monoclinic Bi$_4$As$_2$Se$_3$S (space group Cm); PBEsol0; energy relative to the composition-weighted average of Bi$_2$AsS$_2$ and Bi$_2$AsSe$_2$ in their C2/m forms: 1.273 meV per atom